Simulation summary

At the DFT (LDA) level, ZnHgS$_{2}$ (space group #156) shows a minimum optical phonon frequency ω$_{min}$ at the Γ point (imaginary modes negative) of 38.91 cm-1.